Q: What does PET-OMat-S (machine-learned potential) give for face-centered cubic lithium?
A: The unit cell volume (4 atoms) is 80.34 Å³ and the volume per atom is 20.09 Å³.

Q: What does GGA-PBEsol give for Co2InBi2 [P21/m]?
A: The unit cell volume is 195.6 Å³ and the number of formula units Z is 2.

Task: estimate the optB88-vdW result for Au2Te2Se [C2/m].
Answer: unit cell volume (Z = 2) 249.2 Å³ and volume per atom 24.92 Å³

Q: What does DFT-LDA give for FeF3 [Pm-3m]?
A: The unit cell volume is 54.43 Å³ and the number of formula units Z is 1.